Computed values

BaO2 (Fm-3m)
functional: r2SCAN meta-GGA
unit cell volume: 235.3 Å³
number of atoms in the cell: 12

CeCoZn (P-62m)
functional: DFT (PBE)
conventional cell volume (Z = 3): 161.0 Å³
volume per atom: 17.89 Å³

neodymium scandate (Pnma)
functional: rigid-ion Morse (force field)
volume of the conventional unit cell (20 atoms): 260.6 Å³
volume per atom: 13.03 Å³

TiMoS2Se2 (P3m1)
functional: rev-vdW-DF2
volume of the conventional unit cell (Z = 1): 115.8 Å³
volume per atom: 19.29 Å³

MgNb2O2F8 (C2/m)
functional: SevenNet-l3i5+D3(BJ) (machine-learned potential)
unit cell volume (Z = 2): 418.9 Å³
volume per atom: 16.11 Å³

Na2Ti2Sb2O (I4/mmm)
functional: DFT-LDA
unit cell volume (14 atoms): 267.8 Å³

PrZnSbO (P4/nmm)
functional: DFT (PBEsol)
unit-cell volume: 157.4 Å³
number of atoms in the cell: 8
volume per atom: 19.67 Å³

SrYCu₂ (P4/mmm)
functional: r2SCAN meta-GGA
cell volume: 94.56 Å³
number of atoms in the cell: 4
volume per atom: 23.64 Å³

hcp Fe (P63/mmc)
functional: DFT (PBEsol)
volume of the unit cell: 19.58 Å³
number of atoms in the cell: 2

Ge₃Si₂C₃ (Fmm2)
functional: PET-OMat-S+D3(BJ) (machine-learned potential)
volume of the conventional unit cell (Z = 4): 426.4 Å³

ordered Si₀.₆₂₅Ge₀.₃₇₅ (P-43m)
functional: DFT (PBE)
unit cell volume: 173.4 Å³
number of atoms in the cell: 8
volume per atom: 21.68 Å³

silica (P6₂22)
functional: vdW-DF2
volume of the conventional unit cell (9 atoms): 129.2 Å³